DFT results

calcite-type vanadium(III) borate / DFT-PBE / unit cell volume (hexagonal axes, 30 atoms) 273.0 Å³
strontium lanthanum germanide Sr3La4Ge13 (space group Cmcm) / DFT (r2SCAN) / unit cell volume 2001 Å³ / number of formula units Z 4 / volume per atom 25.01 Å³
NbMo2N3 (space group P-3m1) / DFT (r2SCAN) / unit cell volume (Z = 2) 123.2 Å³
FeZn6 (space group Fm-3m) / DFT-PBEsol / unit cell volume 393.4 Å³ / number of atoms in the cell 28 / volume per atom 14.05 Å³